Computed values

compound & space group & functional & result \\
\hline
Nb3P & I-4 & phonons alone in r²SCAN, at 300 K & r2SCAN electron mean free path at room temperature, including any spin-orbit correction 1.3 nm; intrinsic (phonon-limited) resistivity ρ at room temperature 260.82 μΩ·cm \\
Sc₂Al₃ & Fdd2 & phonons alone in r²SCAN, at 300 K & r2SCAN electron mean free path at room temperature, including any spin-orbit correction 4.2 nm; resistivity due to phonon scattering at room temperature, calculated with the r2SCAN functional and any correction for spin-orbit interaction 42.13 μΩ·cm \\
Nb₃Mo & Fm-3m & phonons alone in r²SCAN, at 300 K & r2SCAN electron mean free path at room temperature, including any spin-orbit correction 4.9 nm; intrinsic (phonon-limited) resistivity ρ at room temperature 11.61 μΩ·cm \\